First-principles data

Crystal; Symmetry; Functional; Result
Fe1 Lu1 Si1; No. 129; HSE06; "cell volume 99.63 Å³; number of formula units Z 2; volume per atom 16.60 Å³"
As1 Ga1 Ti1; No. 129; r2SCAN; cell volume (Z = 2) 100.6 Å³
Ba3 N2 O1 Zn1; No. 123; SevenNet-0 (machine-learned potential); cell volume (7 atoms) 159.7 Å³
In4AsBi3; P-43m; HSE06; cell volume (Z = 1) 285.5 Å³
Cr1 H2 Mn1 O4; No. 43; r²SCAN+U; "cell volume 515.8 Å³; number of atoms in the cell 64"
Ga1 Ge1 Te3; No. 162; SCAN+rVV10; "cell volume 298.6 Å³; number of atoms in the cell 10"
Cu1 Ni1 Te1; No. 129; r²SCAN+rVV10; "cell volume (6 atoms) 94.22 Å³; volume per atom 15.70 Å³"
Cu1 O2 Sc1; No. 12; PET-MAD-S 1.6 (machine-learned potential); "cell volume 101.6 Å³; number of formula units Z 2; volume per atom 12.70 Å³"